We ran DFT (r2SCAN) on MgCd3O4 (Cmmm, No. 65) (calculated at 300 K) and found that its median mean free path of heat-carrying phonons is 62 nm, its median heat-carrier speed is 2.8 km/s and its κ-weighted median phonon relaxation time is 15 ps. We ran DFT (r2SCAN) on Be2SeS (I-42d, No. 122) (calculated at 600 K) and found that its median mean free path of heat-carrying phonons is 100 nm, its median heat-carrier speed is 3.7 km/s and its κ-weighted median phonon relaxation time is 29 ps. When In2Si2O7 (Fd-3m, No. 227) (calculated at 300 K) is calculated with DFT (r2SCAN), the median mean free path of heat-carrying phonons is 6.4 nm, the median heat-carrier speed is 3.4 km/s and the κ-weighted median phonon relaxation time is 1.9 ps. When Tm2O2S (P-3m1, No. 164) (calculated at 300 K) is calculated with DFT (r2SCAN), the median mean free path of heat-carrying phonons is 58 nm, the median heat-carrier speed is 2.5 km/s and the κ-weighted median phonon relaxation time is 23 ps. When Ba2GeTe2S2 (P2_1/m, No. 11) (calculated at 600 K) is calculated with r2SCAN+rVV10, the median mean free path of heat-carrying phonons is 10 nm, the median heat-carrier speed is 1.7 km/s and the κ-weighted median phonon relaxation time is 5.4 ps. We ran r2SCAN+rVV10 on HgBeTe2 (Pmc2_1, No. 26) (calculated at 300 K) and found that its median mean free path of heat-carrying phonons is 49 nm, its median heat-carrier speed is 1.6 km/s and its κ-weighted median phonon relaxation time is 30 ps. When BaCu(TeO3)2 (C2/c, No. 15) (calculated at 600 K) is calculated with DFT (r2SCAN), the median mean free path of heat-carrying phonons is 5.2 nm, the median heat-carrier speed is 1.8 km/s and the κ-weighted median phonon relaxation time is 3.0 ps. When Hf2N2S (P6_3/mmc, No. 194) (calculated at 300 K) is calculated with DFT (r2SCAN), the median mean free path of heat-carrying phonons is 48 nm, the median heat-carrier speed is 2.5 km/s and the κ-weighted median phonon relaxation time is 19 ps.